We ran r2SCAN+U on CaFe$_{3}$O(PO$_{4}$)$_{3}$ in No. 11 and found that its average on-site IFC (Ca) is 99 N/m, its average on-site IFC (Fe) is 269 N/m, its average on-site IFC (P) is 1000 N/m and its average on-site IFC (O) is 336 N/m.